{"compound": "cubic indium antimonide (110) grown on cubic gallium phosphide (110)", "method": "r2SCAN+rVV10 with HSE06 band edges", "valence band offset of InSb with respect to GaP [eV]": 0.464, "conduction band offset of InSb with respect to GaP [eV]": -1.66}
{"compound": "tetragonal hafnium oxide (001) grown on tetragonal BST50(110) [perovskite (100)]", "method": "r2SCAN+rVV10 with HSE06 band edges", "valence band offset of HfO2 with respect to BaSrTi2O6 [eV]": -0.98, "conduction band offset of HfO2 with respect to BaSrTi2O6 [eV]": 2.02}
{"compound": "orthorhombic SrCaSi(100) grown on cubic gallium nitride (110)", "method": "r2SCAN+rVV10 with HSE06 band edges", "valence band offset of SrCaSi with respect to GaN [eV]": 1.91, "conduction band offset of SrCaSi with respect to GaN [eV]": -0.26}
{"compound": "orthorhombic platinum dioxide (100) grown on cubic germanium(110)", "method": "r2SCAN+rVV10 with HSE06 band edges", "valence band offset of PtO2 with respect to Ge [eV]": -1.22, "conduction band offset of PtO2 with respect to Ge [eV]": 0.223}
{"compound": "Fd-3m MgAl2O4(111) on Pnma SrCO3(001)", "method": "r2SCAN+rVV10 with HSE06 band edges", "valence band offset of MgAl2O4 with respect to SrCO3 [eV]": 0.842, "conduction band offset of MgAl2O4 with respect to SrCO3 [eV]": 1.71}
{"compound": "orthorhombic bismuth indate (010) grown on cubic boron arsenide (110)", "method": "r2SCAN+rVV10 with HSE06 band edges", "valence band offset of BiInO3 with respect to BAs [eV]": -2.73, "conduction band offset of BiInO3 with respect to BAs [eV]": -0.649}
{"compound": "tetragonal copper gallium diselenide (110) grown on tetragonal InGaP2(112) [zincblende (110)], fit 2", "method": "r2SCAN+rVV10 with HSE06 band edges", "remark": "not checked against measurements", "valence band offset of CuGaSe2 with respect to InGaP2 [eV]": 0.10, "conduction band offset of CuGaSe2 with respect to InGaP2 [eV]": -0.31}
{"compound": "orthorhombic magnesium germanium nitride (010) grown on cubic aluminum phosphide (110)", "method": "r2SCAN+rVV10 with HSE06 band edges", "valence band offset of MgGeN2 with respect to AlP [eV]": -0.95, "conduction band offset of MgGeN2 with respect to AlP [eV]": 0.95}
{"compound": "P63mc GaN(10-10) on P42/mnm SnO2(110)", "method": "r2SCAN+rVV10 with HSE06 band edges", "valence band offset of GaN with respect to SnO2 [eV]": 1.62, "conduction band offset of GaN with respect to SnO2 [eV]": 1.97}
{"compound": "cubic barium oxide (100) grown on orthorhombic AlInN2(100) [wurtzite (11-20)]", "method": "r2SCAN+rVV10 with HSE06 band edges", "valence band offset of BaO with respect to AlInN2 [eV]": -1.66, "conduction band offset of BaO with respect to AlInN2 [eV]": -0.953}
{"compound": "cubic gallium arsenide (110) grown on tetragonal AlInAs2(100) [zincblende (110)], fit 3", "method": "r2SCAN+rVV10", "remark": "this method missed its lab check", "valence band offset of GaAs with respect to AlInAs2 [eV]": 0.18, "conduction band offset of GaAs with respect to AlInAs2 [eV]": -0.03}
{"compound": "hexagonal tungsten diselenide (0001) grown on cubic tin telluride (111)", "method": "r2SCAN+rVV10 with HSE06 band edges", "valence band offset of WSe2 with respect to SnTe [eV]": -1.17, "conduction band offset of WSe2 with respect to SnTe [eV]": -0.00527}